{"compound": "AlSb₀.₀₆₂₅P₀.₉₃₇₅/GaP, strained to GaP (001)", "method": "HSE06+SOC", "ΔEc (second layer relative to the first layer) [eV]": 0.639, "ΔEv (first layer relative to the second layer) [eV]": -0.163, "calculated band gap of the first layer [eV]": 1.742, "calculated band gap of the second layer [eV]": 2.218}
{"compound": "delta-LaB₃O₆", "method": "r²SCAN", "shear modulus μ [GPa]": 112, "Young's modulus E [GPa]": 279, "Poisson ratio (ν)": 0.25, "crystal density [g/cc]": 4.88, "B [GPa]": 183, "universal anisotropy factor AU": 0.23, "expt.": "LaB3O6 (C2/c): density = 4.2 g/cm³ (single crystal, X-ray density, X-ray diffraction)"}
{"compound": "BaNbVO₆", "space_group": "No. 143", "system": "conduction-band electrons", "method": "r2SCAN+SOC", "remark": "The electrons are so heavy that they may hop rather than move in bands, which the calculation assumes", "maximum PF/τ at 300 K [×10¹⁰ W/(m K² s)]": 7.2, "maximum PF/τ at 600 K [×10¹⁰ W/(m K² s)]": 6.8, "maximum PF/τ at 900 K [×10¹⁰ W/(m K² s)]": 6.1}
{"compound": "Ca₂Au₅Al₂", "space_group": "No. 123", "method": "r²SCAN", "calculated band-gap energy (incl. SOC) [eV]": 0.00}
{"compound": "AlBr₃·6H₂O", "space_group": "No. 167", "method": "r2SCAN+rVV10", "in-plane (ab) electron effective mass [m₀]": 0.39, "electron effective mass me* along the c direction [m₀]": 0.43}
{"compound": "LiCu₃HfSe₄", "space_group": "No. 215", "method": "r2SCAN shifted to the HSE06 gap", "E_onset (direct absorption, α = 10/μm) [eV]": 3.69, "α_direct at λ = 589 nm [per μm]": 0.00, "photovoltaic efficiency limit of a 0.5 μm film from direct optical transitions [%]": 5.3}
{"compound": "Ag₃Br₃F", "space_group": "No. 63", "method": "r2SCAN+rVV10", "width of the photon-energy range with hyperbolic dispersion [eV]": 1.59, "interband ε2 averaged over 800–2500 nm": 4.6}
{"compound": "Ni₂W(CN)₈", "space_group": "No. 140", "system": "conduction-band electrons", "method": "r2SCAN+SOC", "remark": "The undoped crystal's own electrons and holes change the coefficient by 10 μV/K or more up to 10¹⁸ per cm³ at 900 K, and the second set's often at heavier doping and lower temperature too. Those values hang on the gap, and on giving electrons and holes the same relaxation time. r2SCAN usually makes a gap too narrow", "thermoelectric power (TEP) at 600 K with doping of 1e+18 per cubic centimetre [μV/K]": -688, "thermoelectric power (TEP) at 600 K with doping of 1e+19 per cubic centimetre [μV/K]": -490, "thermoelectric power (TEP) at 600 K with doping of 1e+20 per cubic centimetre [μV/K]": -293, "thermoelectric power (TEP) at 600 K with doping of 1e+21 per cubic centimetre [μV/K]": -109}
{"compound": "In4S3", "space_group": "Pnnm", "system": "electrons", "method": "r2SCAN+SOC", "remark": "The undoped crystal's own electrons and holes change the coefficient by 10 μV/K or more up to 10¹⁸ per cm³ at 900 K, and the second set's often at heavier doping and lower temperature too. Those values hang on the gap, and on giving electrons and holes the same relaxation time. r2SCAN usually makes a gap too narrow. HSE06 gives these bands a gap of 1.03 eV", "thermoelectric power (TEP) at 900 K with doping of 1e+18 per cubic centimetre [μV/K]": -458, "thermoelectric power (TEP) at 900 K with doping of 1e+19 per cubic centimetre [μV/K]": -311, "thermoelectric power (TEP) at 900 K with doping of 1e+20 per cubic centimetre [μV/K]": -163}
{"compound": "YZnAl", "space_group": "No. 194", "method": "PBEsol", "V/N [Å3/atom]": 20.1}
{"compound": "BaSnO₃(110)/ZnTiO₃(10-14) interface", "method": "r2SCAN+rVV10 with HSE06 band edges", "ΔEv (film relative to the substrate) [eV]": 0.30, "ΔEc (film relative to the substrate) [eV]": -1.88}
{"compound": "HfZnGaAl", "space_group": "No. 47", "method": "r²SCAN", "calculated band gap [eV]": 0.00}
{"compound": "MgAu₂Zn₂Ga₂", "space_group": "No. 12", "method": "r²SCAN", "wavelength of the reflectance dip [nm]": 650, "dip reflectance [%]": 59}
{"compound": "AgAsO₂", "space_group": "No. 5", "method": "HSE06", "electronic dielectric constant": 3.75, "optical refractive index": 1.94, "optical anisotropy Δn": 0.091, "sub-bandgap reflectance": 0.102, "electronic polarisability [Å³ per formula unit]": 7.62}
{"compound": "ordered HgS₀.₂Se₀.₈", "space_group": "No. 160", "method": "r²SCAN", "frequency of the lowest Γ-point optical mode (negative values denote imaginary frequencies) [1/cm]": 15.94}
{"compound": "CuCoCr₄S₈", "space_group": "No. 216", "system": "Hᵢ⁰ center, 28-atom cell, from the pure elements", "method": "HSE06", "remark": "doubtful: it includes the strain energy of another functional's geometry", "E_f [eV]": 1.05}
{"compound": "Fe₂Pd₃Cu₃", "space_group": "No. 71", "method": "r²SCAN", "elastic tensor component C11 [GPa]": 186, "elastic tensor component C12 [GPa]": 165, "elastic tensor component C13 [GPa]": 153, "elastic tensor component C22 [GPa]": 223, "elastic tensor component C23 [GPa]": 125, "elastic tensor component C33 [GPa]": 234}
{"compound": "La4N2Se3", "space_group": "C2/m", "method": "r2SCAN+rVV10", "elastic tensor component C46 [GPa]": 9.3}
{"compound": "HgCd₂Se₃", "space_group": "No. 9", "method": "r2SCAN+rVV10 and r2SCAN", "remark": "signs depend on the cell's orientation", "e11 coefficient [C/m²]": 0.21, "e12 coefficient [C/m²]": -0.22, "e13 coefficient [C/m²]": 0.01, "e15 coefficient [C/m²]": 0.15, "e24 coefficient [C/m²]": 0.15, "e26 coefficient [C/m²]": -0.20}
{"compound": "ZrTe₃", "space_group": "No. 11", "method": "the Boltzmann equation for a metal (on r2SCAN's electron-phonon coupling, with PBEsol's spin-orbit correction)", "electron MFP at 300 K (r²SCAN, incl. SOC correction if any) [nm]": 4.2, "ρph(300 K) from r2SCAN with any SOC correction [μΩ·cm]": 131.62, "r2SCAN resistivity of a square wire of width 8 nm at 300 K, including any spin-orbit correction [μΩ·cm]": 79.1, "r2SCAN Drude scattering time τ of electrons at 300 K, including any SOC correction [fs]": 5.9, "resistivity anisotropy ρ_max/ρ_min": 39.12, "lowest principal resistivity ρ_min at 300 K (phonon scattering only) [μΩ·cm]": 72.13}
{"compound": "In4N3P", "space_group": "P3m1", "system": "neutral N vacancy (site 3 of 3), 32-atom cell", "method": "r²SCAN", "mean density of states in a window of roughly ±0.4 eV centred on EF [states/eV per atom]": 0.137}
{"compound": "HfSnS₃", "space_group": "No. 62", "system": "hafnium–tin anti-site defect pair, charge: 0", "method": "r2SCAN+rVV10", "formation energy of a close antisite pair [eV]": 2.87}
{"compound": "BaWO₄", "space_group": "No. 11", "method": "r²SCAN", "B/G": 1.50, "longitudinal wave speed cL [km/s]": 3.93, "transverse sound velocity [km/s]": 2.34, "mean sound velocity vm [km/s]": 2.59, "Debye temperature θD [K]": 312, "amorphous limit of the lattice thermal conductivity [W m⁻¹ K⁻¹]": 0.79}
{"compound": "Ba2UO5", "space_group": "C2/c", "method": "r²SCAN", "first-neighbor distance r(U–O) [Å]": 2.00, "first-neighbor distance r(Ba–O) [Å]": 2.62}